{"formula": "Au1 Ga2 Sc4 Zn1", "sg": "R-3m, no. 166", "xc": "DFT-r2SCAN", "elastic constant C11 [GPa]": 167, "elastic constant C12 [GPa]": 61.8, "elastic constant C13 [GPa]": 46.2, "elastic constant C33 [GPa]": 182, "elastic constant C44 [GPa]": 40.4, "elastic constant C14 [GPa]": -20.7}
{"formula": "C12H10Br4Hg2N4", "sg": "P-1, no. 2", "xc": "r²SCAN+rVV10", "elastic constant C44 [GPa]": 5.5, "elastic constant C55 [GPa]": 9.7, "elastic constant C66 [GPa]": 5.1, "elastic constant C14 [GPa]": 3.6, "elastic constant C15 [GPa]": -1.9, "elastic constant C16 [GPa]": -1.7}
{"formula": "Ca1 Ce2 K3 O6", "sg": "C2/m, no. 12", "xc": "r²SCAN+U", "elastic constant C46 [GPa]": 1.3}
{"formula": "Pt1 Zn3 Zr1", "sg": "P2_1/m, no. 11", "xc": "DFT-r2SCAN", "elastic constant C46 [GPa]": 16.5}
{"formula": "Li5OsO6", "sg": "C2/m", "xc": "DFT-r2SCAN", "elastic constant C11 [GPa]": 193, "elastic constant C12 [GPa]": 53.2, "elastic constant C13 [GPa]": 32.0, "elastic constant C22 [GPa]": 196, "elastic constant C23 [GPa]": 39.2, "elastic constant C33 [GPa]": 216}
{"formula": "perovskite CaRhO3", "xc": "DFT-r2SCAN", "elastic constant C11 [GPa]": 297, "elastic constant C12 [GPa]": 132, "elastic constant C13 [GPa]": 167, "elastic constant C22 [GPa]": 307, "elastic constant C23 [GPa]": 114, "elastic constant C33 [GPa]": 247}
{"formula": "P1 Pt1 S2 Y4", "sg": "P2/m, no. 10", "xc": "DFT-r2SCAN", "elastic constant C11 [GPa]": 142, "elastic constant C12 [GPa]": 49.8, "elastic constant C13 [GPa]": 69.2, "elastic constant C22 [GPa]": 152, "elastic constant C23 [GPa]": 59.8, "elastic constant C33 [GPa]": 125}
{"formula": "Fr3Fe2Cl8", "sg": "C2/m", "xc": "r²SCAN+U+rVV10", "elastic constant C46 [GPa]": 0.8}
{"formula": "Sb1 Se2 Ti2", "sg": "R-3m, no. 166", "xc": "r²SCAN+rVV10", "elastic constant C11 [GPa]": 90.7, "elastic constant C12 [GPa]": 31.2, "elastic constant C13 [GPa]": 21.6, "elastic constant C33 [GPa]": 58.4, "elastic constant C44 [GPa]": 15.6, "elastic constant C14 [GPa]": -6.4}
{"formula": "O1 Rh1 Sc3", "sg": "Cmcm, no. 63", "xc": "DFT-r2SCAN", "elastic constant C44 [GPa]": 25.6, "elastic constant C55 [GPa]": 73.9, "elastic constant C66 [GPa]": 58.5}
{"formula": "YPd2Ge2", "sg": "I4/mmm", "xc": "DFT-r2SCAN", "elastic constant C11 [GPa]": 176, "elastic constant C12 [GPa]": 72.0, "elastic constant C13 [GPa]": 111, "elastic constant C33 [GPa]": 190, "elastic constant C44 [GPa]": 47.2, "elastic constant C66 [GPa]": 29.0}
{"formula": "Ti2 Zn9 Zr1", "sg": "R-3m, no. 166", "xc": "DFT-r2SCAN", "elastic constant C11 [GPa]": 199, "elastic constant C12 [GPa]": 77.5, "elastic constant C13 [GPa]": 72.0, "elastic constant C33 [GPa]": 204, "elastic constant C44 [GPa]": 80.2, "elastic constant C14 [GPa]": 2.0}
{"formula": "Al4 Cu1 In1 Se8", "sg": "C2, no. 5", "xc": "DFT-r2SCAN", "elastic constant C46 [GPa]": 0.1}
{"formula": "Ba3 La2 Sr1 Te6", "sg": "C2/m, no. 12", "xc": "r²SCAN+rVV10", "elastic constant C11 [GPa]": 70.1, "elastic constant C12 [GPa]": 20.9, "elastic constant C13 [GPa]": 32.7, "elastic constant C22 [GPa]": 70.4, "elastic constant C23 [GPa]": 32.7, "elastic constant C33 [GPa]": 61.0}
{"formula": "Mg8 Pd2 Pt1", "sg": "Immm, no. 71", "xc": "DFT-r2SCAN", "elastic constant C44 [GPa]": 50.3, "elastic constant C55 [GPa]": 45.1, "elastic constant C66 [GPa]": 43.3}
{"formula": "Ca1 Ga6 Pd1", "sg": "P4/mmm, no. 123", "xc": "DFT-r2SCAN", "elastic constant C11 [GPa]": 111, "elastic constant C12 [GPa]": 39.6, "elastic constant C13 [GPa]": 64.8, "elastic constant C33 [GPa]": 120, "elastic constant C44 [GPa]": 25.4, "elastic constant C66 [GPa]": 20.0}
{"formula": "Cu4 In2 La3", "sg": "C2/m, no. 12", "xc": "DFT-r2SCAN", "elastic constant C46 [GPa]": -1.3}
{"formula": "Mn1 Rb1 Sb1", "sg": "P4/nmm, no. 129", "xc": "r²SCAN+rVV10", "elastic constant C11 [GPa]": 59.7, "elastic constant C12 [GPa]": 5.6, "elastic constant C13 [GPa]": 16.0, "elastic constant C33 [GPa]": 36.3, "elastic constant C44 [GPa]": 8.7, "elastic constant C66 [GPa]": 23.6}
{"formula": "Au3SnBi2", "sg": "Cmcm", "xc": "r²SCAN+rVV10", "elastic constant C44 [GPa]": 25.4, "elastic constant C55 [GPa]": 24.1, "elastic constant C66 [GPa]": 12.1}
{"formula": "Mn1 Rh1 Si1", "sg": "Pnma, no. 62", "xc": "DFT-r2SCAN", "elastic constant C11 [GPa]": 170, "elastic constant C12 [GPa]": 106, "elastic constant C13 [GPa]": 117, "elastic constant C22 [GPa]": 252, "elastic constant C23 [GPa]": 144, "elastic constant C33 [GPa]": 316}
{"formula": "Rb3Ba2NpO6", "sg": "C2/m", "xc": "DFT-r2SCAN", "elastic constant C46 [GPa]": -0.5}
{"formula": "Ca3 Nb1 O6", "sg": "P2_1/c, no. 14", "xc": "DFT-r2SCAN", "elastic constant C11 [GPa]": 211, "elastic constant C12 [GPa]": 85.7, "elastic constant C13 [GPa]": 78.8, "elastic constant C22 [GPa]": 220, "elastic constant C23 [GPa]": 83.5, "elastic constant C33 [GPa]": 155}
{"formula": "Mo5 Ta1", "sg": "Cmmm, no. 65", "xc": "DFT-r2SCAN", "elastic constant C44 [GPa]": 101, "elastic constant C55 [GPa]": 97.2, "elastic constant C66 [GPa]": 158}
{"formula": "Na1 P2 S6 Tb1", "sg": "P-1, no. 2", "xc": "DFT-r2SCAN", "elastic constant C11 [GPa]": 50.5, "elastic constant C12 [GPa]": 14.5, "elastic constant C13 [GPa]": 16.4, "elastic constant C22 [GPa]": 51.8, "elastic constant C23 [GPa]": 24.5, "elastic constant C33 [GPa]": 60.4}